Ba2TiOF6 [Cc] by r²SCAN → magnetic moment 0.00 μB per formula unit